Computed values

Task: estimate the DFT-r2SCAN result for RbPO3 [P-421c].
Answer: net spin moment 0.00 Bohr magnetons per atom

Task: estimate the DFT-r2SCAN result for AlNiCuB2 [Cmmm] (2 + 2 superlattice).
Answer: density of electronic states g(E) within roughly 0.4 eV on either side of the Fermi level 0.322 states/eV per atom

Q: What does DFT-r2SCAN give for Mo2SnBa2N4 [Cmcm] (remark: the magnetic order is undecided)?
A: The net spin moment is 0.13 Bohr magnetons per atom.

Q: What does DFT-r2SCAN give for Sn3FeZr5 [P63/mcm]?
A: The Vzz(Fe) is -3.16 ×10²¹ V/m², the electric field gradient asymmetry η at the iron nucleus is 0.00, the Vzz(Sn) is -10.1 ×10²¹ V/m² and the electric field gradient asymmetry η at the tin nucleus is 0.68.